{"compound": "orthorhombic GeSiH₂Cl₆", "space_group": "Pmn2₁, no. 31", "method": "PBE0", "unit cell volume [Å³]": 667.4, "number of formula units Z": 2, "volume per atom [Å³]": 33.37}
{"compound": "Zr6FeSe2", "space_group": "P-62m", "method": "DFT (r2SCAN)", "unit cell volume [Å³]": 175.4, "number of atoms in the cell": 9, "volume per atom [Å³]": 19.49}
{"compound": "scotlandite (lead sulphite)", "method": "DFT-PBEsol", "unit cell volume [Å³]": 144.8, "number of atoms in the cell": 10}
{"compound": "RbCuS", "space_group": "Cmcm", "method": "r²SCAN+rVV10", "unit cell volume [Å³]": 383.5, "number of formula units Z": 4, "volume per atom [Å³]": 31.96}
{"compound": "Sc9Sb3N8", "space_group": "P-3m1", "method": "DFT-PBEsol", "unit cell volume (Z = 2) [Å³]": 561.2, "volume per atom [Å³]": 14.03}
{"compound": "trigonal NiLiOS", "space_group": "P3m1, no. 156", "method": "r²SCAN+rVV10", "unit cell volume [Å³]": 44.49, "number of formula units Z": 1}
{"compound": "orthorhombic CuLa₂AsS₅", "space_group": "Ima2, no. 46", "method": "PET-OMat-S (machine-learned potential)", "unit cell volume [Å³]": 766.8, "number of atoms in the cell": 36}
{"compound": "Sr3YSe4", "space_group": "Cmmm", "method": "r²SCAN+rVV10", "unit cell volume (16 atoms) [Å³]": 451.0}
{"compound": "tetragonal niobium sulfide (Nb₅S₄)", "space_group": "I4/m, no. 87", "method": "DFT (r2SCAN)", "unit cell volume (18 atoms) [Å³]": 310.6, "volume per atom [Å³]": 17.25}
{"compound": "tetragonal intermetallic TiFePd₂", "space_group": "I4/mmm, no. 139", "method": "DFT (r2SCAN)", "remark": "doubtful", "unit cell volume [Å³]": 114.8, "number of atoms in the cell": 8, "volume per atom [Å³]": 14.35}
{"compound": "InGaPAs", "space_group": "P3m1", "method": "PW91", "unit cell volume [Å³]": 100.4, "number of formula units Z": 1, "volume per atom [Å³]": 25.11}
{"compound": "trigonal intermetallic CoNiCu", "space_group": "P3m1, no. 156", "method": "DFT-PBEsol", "unit cell volume (3 atoms) [Å³]": 32.05, "volume per atom [Å³]": 10.68}